First-principles data

## Eu(TeO3)Br [Pnma]
r²SCAN results
conventional cell volume (Z = 4): 509.3 Å³

## tetragonal AgAuSn<sub>2</sub> [P4/mmm, #123]
WC results
cell volume (4 atoms): 85.30 Å³

## trigonal In<sub>4</sub>N<sub>3</sub>Sb [P3m1, #156]
PET-OMat-S (machine-learned potential) results
cell volume: 159.2 Å³
number of atoms in the cell: 8

## rhombohedral Ge<sub>3</sub>Sn [R3m, #160]
PBE+D3(BJ) results
unit-cell volume (hexagonal axes): 315.1 Å³
number of atoms in the cell: 12

## rhombohedral Be<sub>3</sub>Hg<sub>2</sub>S<sub>5</sub> [R3m, #160]
r²SCAN results
volume of the unit cell (hexagonal axes): 554.2 Å³
number of atoms in the cell: 30
volume per atom: 18.47 Å³

## KSi4(SeH)3Se7 [P-1]
r²SCAN+rVV10 results
volume of the conventional unit cell (36 atoms): 910.8 Å³

## tetragonal AgCuPt<sub>8</sub> [P4/m, #83]
MACE-MPA-0 (machine-learned potential) results
unit cell volume: 154.1 Å³
number of atoms in the cell: 10

## B2 CoHf
LAK results
conventional cell volume (Z = 1): 33.62 Å³

## NbNi2Ag [P4/mmm]
GGA-PBEsol results
unit cell volume (4 atoms): 54.75 Å³

## orthorhombic AlGa<sub>3</sub>Sc<sub>2</sub>Zn<sub>4</sub> [C222, #21]
HSE results
unit cell volume: 344.7 Å³
number of formula units Z: 2

## cubic F<sub>10</sub>RbY<sub>3</sub> [Fm-3m, #225]
r²SCAN+rVV10 results
volume of the conventional unit cell: 1537 Å³
number of atoms in the cell: 112
volume per atom: 13.72 Å³

## CeIrSi [Pnma]
r²SCAN results
volume of the unit cell: 222.2 Å³
number of formula units Z: 4

## tetragonal AlMnSi [P4/nmm, #129]
r²SCAN+rVV10 results
conventional cell volume: 83.10 Å³
number of formula units Z: 2

## orthorhombic F<sub>4</sub>MgSr [Cmc2<sub>1</sub>, #36]
r²SCAN0 results
cell volume: 313.7 Å³
number of atoms in the cell: 24

## cubic AlSb [F-43m, #216]
GGA-PBE results
volume of the conventional unit cell (Z = 4): 242.0 Å³

## rhombohedral MnO [R-3m, #166]
rigid-ion Morse (force field) results
remark: doubtful
unit cell volume (hexagonal axes): 65.65 Å³
number of atoms in the cell: 6